Calculations on substitutional Nb on the Ti site in HfTiO₄ (P2/c) with hybrid DFT (HSE06) yield a charge-state transition level (+/0) referenced to the VBM of 3.77 eV and a charge-state transition level (+/0) under the CBM of 1.06 eV.
With hybrid DFT (HSE06), we obtain for an O monovacancy in Ca(OH)Cl (P6₃mc) (remark: further charges may be stable) a charge-state transition level (2+/0) referenced to the VBM of 2.61 eV and a charge-state transition level (2+/0) under the CBM of 4.29 eV.
Calculations on Fe on In's site in amorphous In2O3 (mean over sites) with DFT (r2SCAN) (remark: the same calculation in HSE06 failed its lab check; a learned potential made the glass; only 2 of 6 sites gave a value) yield a charge-state transition level (0/−) referenced to the VBM of 2.08 eV.
Calculations on an O monovacancy in Ba₂GeO₄ (P2₁/c) (at (0.15, 0.18, 0.14) on a 4e lattice site) with hybrid DFT (HSE06) yield a charge-state transition level (2+/0) referenced to the VBM of 2.80 eV and a charge-state transition level (2+/0) under the CBM of 3.02 eV.